First-principles data

| compound | space group | system | functional | zero-frequency IPA refractive index n(0) | IPA birefringence Δn(0) in the static limit |
|---|---|---|---|---|---|
| MgGa₂SnAs₄ | I4̄2m | gap: HSE06, wavelength: 589, thickness: 500 | r2SCAN with independent particles and HSE06's gap, at long wavelengths | 3.203 | 0.018 |